Ni4B3 [Pnma, no. 62] | revTPSS | conventional cell volume 227.6 Å³ | number of formula units Z 4
BaSe3 [C2/m, no. 12] | mBEEF | conventional cell volume (8 atoms) 242.0 Å³
La5YO9 [R3] | SevenNet-0 (machine-learned potential) | conventional cell volume (hexagonal axes, Z = 3) 727.1 Å³
Ca8Mg3Zn3 [Amm2] | MACE-MPA-0 (machine-learned potential) | conventional cell volume 849.9 Å³ | number of formula units Z 2
InCoSi [P21/m, no. 11] | GGA-PBEsol | conventional cell volume 91.33 Å³ | number of formula units Z 2
VZr2NbSi4 [Pmm2] | GGA-PBEsol | conventional cell volume (8 atoms) 127.4 Å³
Hf2Ti2AlN5 [Imm2] | MACE-MPA-0 (machine-learned potential) | conventional cell volume 207.8 Å³ | number of formula units Z 2 | volume per atom 10.39 Å³
L12 SnMg3 | r²SCAN | conventional cell volume (4 atoms) 87.92 Å³
Sn4Ni3 [C2/m, no. 12] | GGA-PBEsol | conventional cell volume 244.6 Å³ | number of atoms in the cell 14
AlPd2 [Pnma, no. 62] | RPBE | conventional cell volume 180.8 Å³ | number of atoms in the cell 12
Zr2CuAsP [P3m1] | r2SCAN+SOC | conventional cell volume 172.8 Å³ | number of formula units Z 2
HgTe [F-43m] | MACE-MPA-0 (machine-learned potential) | conventional cell volume 296.6 Å³ | number of formula units Z 4
CrCs3F5 [P4/mbm, no. 127] | r2SCAN+U | conventional cell volume 412.9 Å³ | number of formula units Z 2
TiNbSi [Fmmm, no. 69] | r2SCAN+SOC | conventional cell volume 381.2 Å³ | number of atoms in the cell 24
Mg14NiFeO16 [P4/mmm] | r2SCAN+U | conventional cell volume (32 atoms) 299.2 Å³
AlNiCo2 [P4/mmm, no. 123] | LDA | conventional cell volume 42.28 Å³ | number of atoms in the cell 4
NiAu5As [P4/mmm, no. 123] | MACE-MPA-0 (machine-learned potential) | conventional cell volume (7 atoms) 128.1 Å³
HfZrSi2 [Pmmn, no. 59] | PET-OMAD-S (machine-learned potential) | conventional cell volume 139.6 Å³ | number of formula units Z 2
Pd [Fm-3m] | GGA-PBEsol | conventional cell volume 58.10 Å³ | number of atoms in the cell 4 | volume per atom 14.52 Å³
MoNiAl2 [Fm-3m] | HSE03 | conventional cell volume 214.2 Å³ | number of formula units Z 4
Sb5Se2 [I4/mmm, no. 139] | optPBE-vdW | conventional cell volume (14 atoms) 424.6 Å³ | volume per atom 30.33 Å³
BiCd2O6As [Cmc21, no. 36] | r2SCAN+rVV10 | conventional cell volume 554.0 Å³ | number of formula units Z 4
α-BiLi | r2SCAN+rVV10 | conventional cell volume 47.02 Å³ | number of atoms in the cell 2 | volume per atom 23.51 Å³
CoFe2LaC [P4/mmm, no. 123] | SevenNet-l3i5 (machine-learned potential) | conventional cell volume 62.84 Å³ | number of formula units Z 1
In3KF4 [Pm, no. 6] | MS0 | conventional cell volume 157.8 Å³ | number of formula units Z 1 | volume per atom 19.72 Å³
MoZr5N5 [C2/m] | r²SCAN | conventional cell volume 281.4 Å³ | number of formula units Z 2 | volume per atom 12.79 Å³
ZnSnCdO3 [Pmm2, no. 25] | r²SCAN | conventional cell volume (12 atoms) 208.3 Å³ | volume per atom 17.36 Å³
Hg2STe [P-4m2, no. 115] | GGA-PBE | conventional cell volume 126.9 Å³ | number of formula units Z 1
Ga3Cu2NiZrSc2 [Amm2, no. 38] | GGA-PBEsol | conventional cell volume (Z = 2) 279.9 Å³
GaCuZr [P63/mmc, no. 194] | HSE | conventional cell volume (6 atoms) 99.91 Å³
NbP [I41md] | GGA-PBEsol | conventional cell volume (8 atoms) 125.5 Å³
Bi12TiO20 [I23] | GGA-PBEsol | conventional cell volume 1041 Å³ | number of atoms in the cell 66